| formula | space group | method | remark | result |
|---|---|---|---|---|
| Zn(OH)2 | P212121 | r2SCAN | signs depend on the cell's orientation | clamped-ion electro-optic coefficient r63 -0.11 pm/V; clamped-ion electro-optic coefficient r52 -0.11 pm/V; clamped-ion electro-optic coefficient r41 -0.11 pm/V |
| orthorhombic potassium beryllium phosphate | Pna21 | r2SCAN | signs depend on the cell's orientation | clamped-ion electro-optic coefficient r42 -0.38 pm/V; clamped-ion electro-optic coefficient r23 -0.38 pm/V; clamped-ion electro-optic coefficient r13 0.00 pm/V; clamped-ion electro-optic coefficient r33 0.31 pm/V; clamped-ion electro-optic coefficient r51 0.00 pm/V |
| orthorhombic ZnSiAsP | I212121 | r2SCAN | signs depend on the cell's orientation | clamped-ion electro-optic coefficient r63 2.64 pm/V; clamped-ion electro-optic coefficient r41 2.59 pm/V; clamped-ion electro-optic coefficient r52 2.59 pm/V |
| monoclinic GeAsP | C2 | r2SCAN and r2SCAN+rVV10 | signs depend on the cell's orientation | clamped-ion electro-optic coefficient r32 -1.33 pm/V; clamped-ion electro-optic coefficient r43 -1.37 pm/V; clamped-ion electro-optic coefficient r61 1.06 pm/V; clamped-ion electro-optic coefficient r52 -1.02 pm/V; clamped-ion electro-optic coefficient r12 1.19 pm/V; clamped-ion electro-optic coefficient r63 -1.06 pm/V |
| LiTlHPO3 | C2 | r2SCAN and r2SCAN+rVV10 | signs depend on the cell's orientation | clamped-ion electro-optic coefficient r43 -1.25 pm/V; clamped-ion electro-optic coefficient r22 1.31 pm/V; clamped-ion electro-optic coefficient r32 -1.19 pm/V; clamped-ion electro-optic coefficient r52 0.11 pm/V; clamped-ion electro-optic coefficient r12 -0.28 pm/V; clamped-ion electro-optic coefficient r41 0.13 pm/V |
| AgZn2AlO4 | I-42m | r2SCAN | signs depend on the cell's orientation | clamped-ion electro-optic coefficient r63 -4.87 pm/V; clamped-ion electro-optic coefficient r41 -5.05 pm/V |
| rhombohedral GaZn3B6PO12 | R3m | r2SCAN | signs depend on the cell's orientation | clamped-ion electro-optic coefficient r33 -0.08 pm/V; clamped-ion electro-optic coefficient r22 -0.23 pm/V; clamped-ion electro-optic coefficient r51 0.16 pm/V; clamped-ion electro-optic coefficient r13 0.16 pm/V |
| tetragonal mercury beryllium telluride (HgBeTe2) | I-42d | r2SCAN and r2SCAN+rVV10 | signs depend on the cell's orientation | clamped-ion electro-optic coefficient r63 -3.93 pm/V; clamped-ion electro-optic coefficient r41 -4.38 pm/V |
| trigonal Pb3Zn3WO14P2 | P321 | r2SCAN | signs depend on the cell's orientation | clamped-ion electro-optic coefficient r11 0.74 pm/V; clamped-ion electro-optic coefficient r41 0.00 pm/V |
| orthorhombic magnesium cadmium zinc selenide (Mg2CdZn2Se5) | Imm2 | r2SCAN and r2SCAN+rVV10 | signs depend on the cell's orientation | clamped-ion electro-optic coefficient r13 1.86 pm/V; clamped-ion electro-optic coefficient r51 1.88 pm/V; clamped-ion electro-optic coefficient r23 -1.73 pm/V; clamped-ion electro-optic coefficient r42 -1.72 pm/V; clamped-ion electro-optic coefficient r33 0.02 pm/V |
| tetragonal silver gallium aluminum telluride (Ag2GaAlTe4) | I-4 | r2SCAN and r2SCAN+rVV10 | signs depend on the cell's orientation | clamped-ion electro-optic coefficient r41 -5.14 pm/V; clamped-ion electro-optic coefficient r63 -5.12 pm/V; clamped-ion electro-optic coefficient r13 0.62 pm/V; clamped-ion electro-optic coefficient r51 0.62 pm/V |